First-principles data

KNaTaCl₆ [P3̄1c] / HSE06 / max abs(m) in Ta atomic spheres 0.56 μ_B